First-principles data

Ca2NiS (Cmcm); r2SCAN; bulk modulus 49 GPa
LaCuTeS (P21/c); the study of doping limits (r2SCAN, against HSE06's band edges); n-type dopability limit below the conduction-band minimum (CBM) 0.32 eV; p-type pinning level E_pin − E_VBM -0.35 eV
ordered Zr0.5Ti0.5S (Pmma), (1+1) SL; r2SCAN; mass density 5.162 g/cm³; average distance from each atom to its closest neighbor 2.536 Å; cell parameter a 6.761 Å; unit-cell parameter b 3.336 Å; unit-cell edge length c 5.795 Å; mean bond length at the Ti site for 6-fold coordination 2.528 Å
chalcopyrite AgTlSe2 (I-42d), (100) plane strained biaxially by -1.5%; HSE06; energy difference ΔE with respect to the unstrained lattice 1.636 meV atom⁻¹; mean in-plane stress (negative in compression) -0.608 GPa
double perovskite Ba2CoReO6, Nb-on-Re substitution, on 1 of 4 sublattice sites; PBEsol (remark: not the ground state); total magnetic moment per cell 10 Bohr magnetons; max. atomic spin moment m_s 2.471 Bohr magnetons
Rb3ScV2O8 (P-3m1); r2SCAN; electron band mass 1.60 m₀
Cs2SrF4 (I4/mmm); r2SCAN+SOC; electron band mass 0.48 m₀
CaRuF6 (R-3); r2SCAN; magnitude of the Ru quadrupole coupling constant 278 MHz; highest Ru NQR frequency 83.5 MHz; EFG tensor eigenvalue V_zz for F 14.2 ×10²¹ V/m²; asymmetry parameter of the electric field gradient at F 0.28